First-principles data

compound & symmetry & case & theory & remark & result \\
\hline
C7H12AgN5S3 & P-1 & - & r2SCAN+rVV10 & - & energy above the convex hull 133 meV per atom; cohesive energy Ec 4.33 eV/atom; mass density 2.19 g/cm3 \\
Nb2V4Zn3C3 & C2/c & - & r²SCAN & - & average Bader volume of Nb 14.9 Å³; average Bader volume of V 9.5 Å³; average Bader volume of Zn 16.0 Å³; average Bader volume of C 10.6 Å³ \\
Na2BeSi2O6 & Fdd2 & - & r²SCAN & - & electron band mass 0.51 m_e \\
Ta2ZrSi & Cmcm & - & r²SCAN & - & average Bader volume of Zr 15.0 Å³; average Bader volume of Ta 19.3 Å³; average Bader volume of Si 19.1 Å³ \\
BiSn4S7 & Cm & - & r2SCAN+rVV10 & - & principal EFG component Vzz at the Bi site -12.4 ×10²¹ V/m²; EFG asymmetry (Bi) 0.47; modulus of the bismuth nuclear quadrupole coupling e²Qq/h 127 MHz; position of the highest-frequency peak in the bismuth NQR spectrum 20.7 MHz \\
Mn2TiF8 & C2/m & - & r2SCAN+U & - & TMF 19 K; Weiss temperature θW -7.8 K; energy span of the magnon dispersion 2.5 meV; fastest spin-wave speed 0.76 km/s \\
Y3Rh9Si2Bi3 & P-62m & - & r²SCAN & - & average Bader volume of Y 14.3 Å³; average Bader volume of Rh 19.2 Å³; average Bader volume of Si 11.6 Å³; average Bader volume of Bi 20.6 Å³ \\
Rh8La3Ca & R3m & - & r²SCAN & - & reflectivity at 450 nm 51 %; reflectivity at 550 nm 59 %; reflectivity at 633 nm 66 %; reflectivity at 650 nm 67 % \\
(ZnO)0.765(Ga2O3)0.235 glass & - & - & r2SCAN+rVV10 & a learned potential made the glass; this method failed its lab check; its conductivities tend to be low & thermal conductivity at 600 K from Allen-Feldman theory 0.884 W/(m·K) \\
plumbic oxide & I41/amd & biaxial ε∥ = +2%, (100) plane & HSEsol & - & energy difference ΔE with respect to the unstrained lattice 8.337 meV per atom; avg. in-plane stress (+ = tension) 4.149 GPa \\
BeSi2O5 & Ccc2 & - & HSE & - & theoretical Eg (direct) 8.09 eV \\
Ta4Ti & R-3m & (0001) in-plane biaxial strain of -3.6%, no out-of-plane cell relaxation & EAM (force field) & - & lowest optical-branch frequency at the BZ center (negative for an imaginary mode) 111.6 cm-1 \\
CdPbSTe & Pmm2 & - & HSE & - & bulk elastic modulus 31 GPa \\
Ga2Al3N5 & R3m & - & GGA-PBEsol & - & electron band mass 0.24 m_e \\
GaAu2Ba5 & I4/mcm & - & r²SCAN & - & average Bader volume of Ba 34.9 Å³; average Bader volume of Au 39.7 Å³; average Bader volume of Ga 54.9 Å³ \\
Pm-3m KTaO3(100) on Pm-3m BaSnO3(100) & - & - & r2SCAN+rVV10 with HSE06 band edges & - & barrier height for holes going from KTaO3 to BaSnO3 -1.20 eV; barrier height for electrons going from BaSnO3 to KTaO3 -0.358 eV \\